{"formula": "GePdS₃", "sg": "C2/m", "xc": "r²SCAN+rVV10 shifted to the HSE06 gap", "calculated absorption onset relative to the band gap [eV]": 0.37, "direct optical absorption onset E_onset at 10 μm⁻¹ [eV]": 2.91, "direct contribution to the absorption coefficient at 589 nm [per μm]": 0.00, "photovoltaic efficiency limit of a 0.5 μm film from direct optical transitions [%]": 9.1}
{"formula": "BGd₃O₃S₃", "sg": "P1̄", "case": "(011) surface, S termination above O", "xc": "DFT (r2SCAN)", "vertical relaxation of surface sulfur (negative towards the centre of the slab) [Å]": -0.07}
{"formula": "bixbyite O₃Y₂", "case": "O-site vacancy", "xc": "DFT (r2SCAN)", "remark": "at or just beyond a band edge in HSE06", "(1−/2−) CTL above the VBM [eV]": 5.12}
{"formula": "MgRu₆V₅", "sg": "Immm", "xc": "DFT (r2SCAN)", "density of electronic states at εF [per eV per atom]": 0.78}
{"formula": "CsCl-type CuTi", "case": "with the lattice vectors of TiRu", "xc": "DFT (r2SCAN)", "density of electronic states g(E) within roughly 0.2 eV on either side of the Fermi level [states/eV per atom]": 0.556, "avg. Fermi velocity vF [10⁵ m/s]": 3.985, "spin polarisation of the electronic states near the Fermi level [%]": -11.44, "largest single-site spin moment (m_max) [μB]": 0.697}
{"formula": "CrMnNb₂", "sg": "Fm3̄m", "xc": "DFT (r2SCAN)", "elastic constant C11 [GPa]": 377, "elastic constant C12 [GPa]": 114, "elastic constant C44 [GPa]": 50.3}
{"formula": "clinopyroxene CaGe₂O₆Zn", "sg": "C2/c", "case": "neutral O-site vacancy, under oxygen-rich conditions", "xc": "DFT (r2SCAN)", "ΔEf [eV]": 3.40}
{"formula": "O₁₂Pb₄Ti₃Zr", "sg": "I4mm", "xc": "DFT (r2SCAN)", "a-axis CTE at room temperature [ppm/K]": 14.3, "thermal expansion coefficient along the b axis at room temperature [ppm/K]": 14.3, "c-axis CTE at room temperature [ppm/K]": -20.0}
{"formula": "RbLaO₂ (0001) covered by Ta₂O₅ (110)", "xc": "r²SCAN+rVV10 with HSE06 band edges", "VBO (Ta₂O₅ − RbLaO₂) [eV]": -3.52, "CBO (Ta₂O₅ − RbLaO₂) [eV]": -3.57}
{"formula": "Ga₂NP", "sg": "P4̄m2", "xc": "DFT (LDA)", "calculated minimum direct energy gap [eV]": 0.595}
{"formula": "GaO₃Sc", "sg": "P6₃cm", "case": "holes in the valence band", "xc": "HSE06 + spin-orbit coupling", "max. power factor/τ (T = 300 K) [×10¹⁰ W/(m K² s)]": 36, "max. power factor/τ (T = 600 K) [×10¹⁰ W/(m K² s)]": 52, "max. power factor/τ (T = 900 K) [×10¹⁰ W/(m K² s)]": 53}
{"formula": "LaTiAlGe2", "sg": "I-4m2", "xc": "DFT (r2SCAN)", "ρλ along the worst axis [×10⁻¹⁶ Ω m²]": 37.2}